Calculations on A15 V₃Sb (Pm-3n, No. 223) with hybrid DFT (HSE06) yield a unit cell volume of 115.9 Å³ and a number of atoms in the cell of 8.
Calculations on HfSnSe₄ (P-3m1, No. 164) with CHGNet 0.3.0+D3(BJ) (machine-learned potential) yield a unit cell volume of 146.0 Å³ and a number of formula units Z of 1.
Calculations on TlYZrS₆ (C2/m, No. 12) with r²SCAN+rVV10 yield a unit cell volume of 827.6 Å³ and a number of formula units Z of 4.
Calculations on KBaYWO₆ (P4₂/mmc, No. 131) with r²SCAN+rVV10 yield a unit cell volume of 287.6 Å³, a number of atoms in the cell of 20 and a volume per atom of 14.38 Å³.
With r²SCAN+D4, we obtain for Ca2PoTe (P4/mmm) a unit cell volume of 133.8 Å³, a number of atoms in the cell of 4 and a volume per atom of 33.44 Å³.
Calculations on In4BAlAs5P (Cm) with PET-OMat-S (machine-learned potential) yield a unit cell volume (Z = 2) of 600.8 Å³.
With r²SCAN+rVV10, we obtain for LuAgS₂ (I4₁md, No. 109) a unit cell volume (16 atoms) of 330.7 Å³.
With DFT (r2SCAN), we obtain for PtPd₅Si₃ (Amm2, No. 38) a unit cell volume (Z = 2) of 256.9 Å³.